When CaZnO2 (Cmcm) is calculated with SevenNet-l3i5+D3(BJ) (machine-learned potential), the lowest optical phonon at the zone centre (negative if imaginary) is -81.43 cm⁻¹.

We ran r2SCAN on AuPt₈NiRu₂ (Pmm2) (1/1 SL) (remark: doubtful) and found that its volume is 15 Å³ per atom.

We ran r2SCAN on amorphous Co₄₅B₂₂Fe₁₈Sc₁₅ (remark: a learned potential made the glass) and found that its density is 6.67 g/cm³.

We ran MS2 on PbAs₂O₆ (P-31m) (in the CdAs₂O₆ lattice) and found that its calculated smallest direct gap is 2.509 eV.

We ran r²SCAN+rVV10 on amorphous Si₇₀C₁₃H₁₂N₅ (2.350 g/cc) (remark: a learned potential made the glass; this method failed its lab check; its conductivities tend to be low) and found that its Allen-Feldman thermal conductivity at 300 K is 0.692 W/(m K) and its thermal diffusivity at 300 K is 0.383 mm²/s.

We ran PBEsol on Ca4Ir2Pt2C3N (Fmmm) and found that its volume is 17 Å³ per atom.

We ran MACE-MPA-0 (machine-learned potential) on Cs₃ClBr₂ (P-3m1) and found that its lowest optical phonon at the zone centre (negative if imaginary) is 34.91 cm⁻¹.

When the crystalline Au/a-HfO₂ interface is calculated with r2SCAN (remark: a learned potential made the glass), the work function of the parted electrode is 5.281 eV and the unrelaxed work of separation is 0.471 J/m².